With r2SCAN+rVV10, we obtain for monoclinic NiSe₄ (#14) a Ni local moment of 0.46 μ_B.
With r²SCAN, we obtain for ZnCrSnSe4 (Imma) a Cr local moment of 3.09 μ_B and a Sn local moment of -0.04 μ_B.
Calculations on tetragonal Fe₄Rh (#87) with r²SCAN yield a Fe local moment of 2.96 μ_B and a Rh local moment of 0.95 μ_B.
With r2SCAN+U, we obtain for monoclinic CrSnO₄ (#14) a Cr local moment of 1.84 μ_B.
Calculations on triclinic C₁₂H₁₂Br₂Cl₂CuN₂ (#2) with r2SCAN+rVV10 yield a N local moment of 0.05 μ_B, a Cu local moment of 0.54 μ_B and a Br local moment of 0.10 μ_B.
With r²SCAN, we obtain for Li2AgZnF8 (Cmmm) an Ag local moment of 0.54 μ_B and a Zn local moment of 0.09 μ_B.
With r2SCAN+rVV10, we obtain for monoclinic PuSbI₆ (#5) a Pu local moment of 4.92 μ_B.
With r²SCAN, we obtain for orthorhombic CoRhPt₂ (#65) a Co local moment of 2.27 μ_B, a Rh local moment of 0.50 μ_B and a Pt local moment of 0.31 μ_B.
Calculations on monoclinic NaAg₂CeCl₆ (#14) with r2SCAN+U yield a Ce local moment of 0.99 μ_B.
Calculations on Cr3SeI6Br (P3m1) with r2SCAN+U+rVV10 yield a Cr local moment of 3.11 μ_B, a Se local moment of -0.28 μ_B and a Br local moment of -0.05 μ_B.
Calculations on Hf2NbCo (P4/mmm) with r²SCAN yield a Hf local moment of -0.07 μ_B, a Nb local moment of -0.09 μ_B and a Co local moment of 1.37 μ_B.
Calculations on trigonal KMnTeO₆ (#149) with r²SCAN yield a Mn local moment of 1.94 μ_B.
With r2SCAN+rVV10, we obtain for Cs2MgU2Se6 (C2/m) a U local moment of 2.03 μ_B.
With r2SCAN+U, we obtain for monoclinic Sr₂La₆Cu₃IrO₁₆ (#12) an Ir local moment of 0.49 μ_B.
With r²SCAN, we obtain for Zr4NiGe (P4/mcc) a Zr local moment of 0.04 μ_B.
Calculations on Ba2NiIr (R3m) with r2SCAN+rVV10 yield a Ni local moment of 0.08 μ_B.